DFT results

Crystal & Space group & Method & n at 193 nm & Extinction coefficient at 193 nm \\
\hline
PdPt3Ge8 & Pm-3m & r²SCAN & 1.689 & 2.759 \\